Computed values

Within PBEsol, Ge3Sn (No. 65) is found to have a mass density of 6.611 g/cc, a ⟨d_NN⟩ of 2.669 angstrom, a lattice parameter a of 5.521 angstrom, a b lattice parameter of 8.109 angstrom, a cell parameter along the c axis of 3.777 angstrom and an average distance from the Ge site to its 7 nearest neighbors of 2.883 angstrom.

half-Heusler TiNiSi was studied in PET-OMat-S (machine-learned potential) (remark: without LO-TO splitting), where its highest Γ-point phonon frequency equals 334 cm-1.